PBEsol gives ThCuSn (P-6m2) a magnetic moment of 0.00 μB per formula unit.